Calculated properties

We ran r²SCAN on Sc2IrCuAl4 (space group Pm, no. 6) and found that its conventional cell volume is 133.8 Å³ and its number of atoms in the cell is 8.

We ran GGA-PBEsol on TiTa2W2Cr (space group C2/m) and found that its volume of the conventional unit cell (12 atoms) is 191.3 Å³ and its volume per atom is 15.94 Å³.

When CoPS (space group Pca2_1, no. 29) is calculated with WC, the cell volume (12 atoms) is 154.2 Å³.

We ran r²SCAN on Nb5AlSn2 (space group I4/mcm, no. 140) and found that its cell volume V is 590.9 Å³ and its number of formula units Z is 4.

We ran GGA-PBEsol on ScInN2 (space group P4/mmm) and found that its cell volume V is 47.76 Å³ and its number of formula units Z is 1.

When Co2Pd2Ni3 (space group R3m, no. 160) is calculated with EAM (force field), the conventional cell volume (hexagonal axes, Z = 3) is 258.3 Å³ and the volume per atom is 12.30 Å³.

When AuPtAl4 (space group Cccm) is calculated with PET-OMat-S (machine-learned potential), the volume of the unit cell (24 atoms) is 410.4 Å³.

When IrAl2BiO8 (space group Cmmm, no. 65) is calculated with r²SCAN, the conventional cell volume (Z = 2) is 253.7 Å³.

When Zn2SSe (space group R3m) is calculated with Stillinger-Weber (force field), the volume of the conventional unit cell (hexagonal axes) is 257.1 Å³, the number of atoms in the cell is 12 and the volume per atom is 21.42 Å³.

We ran r²SCAN on Gd8O5N4H2 (space group R3m, no. 160) and found that its volume of the unit cell (hexagonal axes, 57 atoms) is 818.5 Å³.

When La2LuGa4AlO12 (space group Ibca) is calculated with r²SCAN, the volume of the conventional unit cell is 1934 Å³ and the number of formula units Z is 8.

We ran EAM (force field) on MoPt4 (space group R-3m, no. 166) and found that its unit cell volume (hexagonal axes, 15 atoms) is 227.4 Å³.